Calculated properties

| formula | symmetry | case | method | result |
|---|---|---|---|---|
| CdSnSTe | R3m | keeping the PbSnSTe lattice | DFT-HSE06 | calculated bandgap 0.58 eV |
| Cu5O2(PO4)2 | P-1 | - | DFT-HSE06 | HSE06 frequency of the most intense IR mode 1070 1/cm; IR intensity of the strongest mode (HSE06) 2191 km/mol per formula unit; volume-normalized sum of all IR mode intensities calculated with HSE06 55.78 km/mol per Å³; fraction of the total IR intensity in the strongest line (HSE06) 20 %; highest Γ-point phonon frequency without LO–TO splitting (HSE06) 1085 1/cm |
| trigonal Pr2O2S (01-11)/cubic Ge (100), lattice match 2 | - | - | r2SCAN+rVV10 | interfacial work of separation 0.867 J/m²; minimum interfacial distance 2.05 Å; interface dipole Δ -1.89 eV |
| Pd3Te | Fm-3m | - | DFT-r2SCAN | unscreened Drude plasma energy 5.88 eV; first (lowest) plasmon energy 16.50 eV; quasi-static Q_LSPR (−ε1/ε2) at 633 nm 0.00; αs (opaque sample) 39 %; T_lum (film thickness 10 nm) 25 %; avg. Im ε_inter for λ from 800 to 2500 nm 24 |